Calculated properties

When AgMoAsS (R3m) is calculated with r²SCAN+rVV10, the enthalpy of formation is -0.38 eV atom⁻¹.
When TiNi15Sb4 (P4/mmm) is calculated with DFT (r2SCAN), the shortest Ni–Ni bond length is 2.52 Å, the Ti–Ni nearest-neighbor distance is 2.52 Å and the Ni–Sb nearest-neighbor distance is 2.60 Å.
We ran DFT (r2SCAN) on Y2BaSe4 (Pnma) and found that its crystal density is 5.14 g/cm3, its decomposition energy (negative if stable) is -61 meV/atom and its cohesive energy of the solid is 5.23 eV atom⁻¹. Experimentally, Y2BaSe4 (Pnma) has a density of 5.17 g/cm³ (CaFe2O4 type, X-ray).
When Y6In2ON (Fm-3m) is calculated with DFT (r2SCAN), the L* is 79, the CIELAB a* (+ red, − green) is 5, the colour coordinate b* is 1 and the C* value in CIELAB color space is 5.